Simulation summary

Calculations on Rb3NaBr4 in Cmmm with r²SCAN+rVV10 yield a unit cell volume of 585.0 Å³ and a number of formula units Z of 2.
Calculations on ZnThSe3 in #63 with r2SCAN yield a unit cell volume of 475.2 Å³ and a number of atoms in the cell of 20.